r²SCAN run on InGaAl3N5 (space group R3m) finished: volume = 12 Å³/atom
HSE12s run on Ir2Ni (space group P-3m1) finished: volume = 13 Å³/atom
r2SCAN+rVV10 run on LaIBrF (space group R3m) finished: volume = 29 Å³/atom
PBEsol+D3(BJ) run on SnInAs (space group F-43m) finished: volume = 27 Å³/atom